Computed values

At the r²SCAN level, orthorhombic Sn3O4 [No. 55] (at 300 K) shows a Λ_median of heat-carrying phonons of 35 nm, a median group velocity vg of the heat carriers of 2.3 km/s and a median phonon scattering time for heat-carrying modes of 13 ps.